Computed values

W3GaAl3Ge2 [C2]
functional: r²SCAN
elastic modulus c11: 357 GPa
elastic modulus c12: 87.2 GPa
elastic modulus c13: 93.9 GPa
elastic modulus c22: 351 GPa
elastic modulus c23: 83.9 GPa
elastic modulus c33: 439 GPa

SrHfSi3O9 [P-6c2]
functional: r²SCAN
elastic modulus c11: 175 GPa
elastic modulus c12: 66.3 GPa
elastic modulus c13: 85.1 GPa
elastic modulus c33: 214 GPa
elastic modulus c44: 54.1 GPa

HfAuIn [F-43m]
functional: r²SCAN
elastic modulus c11: 187 GPa
elastic modulus c12: 95.1 GPa
elastic modulus c44: 71.4 GPa

copper oxoselenite-II
functional: r²SCAN
elastic modulus c11: 122 GPa
elastic modulus c12: 47.7 GPa
elastic modulus c13: 45.3 GPa
elastic modulus c22: 108 GPa
elastic modulus c23: 30.1 GPa
elastic modulus c33: 79.7 GPa

CaAg2SnS4 [I222]
functional: r²SCAN
elastic modulus c11: 92.5 GPa
elastic modulus c12: 21.0 GPa
elastic modulus c13: 29.3 GPa
elastic modulus c22: 66.9 GPa
elastic modulus c23: 20.5 GPa
elastic modulus c33: 28.5 GPa

HfZrC [C2/m]
functional: r²SCAN
elastic modulus c46: 14.2 GPa

Y3Ir4P4 [Immm]
functional: r²SCAN
elastic modulus c11: 254 GPa
elastic modulus c12: 116 GPa
elastic modulus c13: 117 GPa
elastic modulus c22: 321 GPa
elastic modulus c23: 114 GPa
elastic modulus c33: 318 GPa

Zr3GeB [Cmcm]
functional: r²SCAN
elastic modulus c11: 215 GPa
elastic modulus c12: 120 GPa
elastic modulus c13: 79.4 GPa
elastic modulus c22: 145 GPa
elastic modulus c23: 90.3 GPa
elastic modulus c33: 277 GPa